According to r²SCAN, Ni8Ge2As (C2/m) has an energy above hull (E_hull) of 73 meV/atom, an atomisation energy per atom of 4.52 eV atom⁻¹, a density of states at the Fermi level of 0.58 per eV per atom, an unenhanced Sommerfeld coefficient γ of 15.0 mJ/(mol K²) and a density ρ of 9.01 g/cc.
According to r²SCAN, MgRhSn2 (Cmcm) has an energy above hull (E_hull) of 0.0 meV/atom, an atomisation energy per atom of 3.82 eV atom⁻¹, a density of states at the Fermi level of 0.32 per eV per atom, an unenhanced Sommerfeld coefficient γ of 3.00 mJ/(mol K²), a density ρ of 7.44 g/cc and an E_form (SOC) of -0.399 eV atom⁻¹.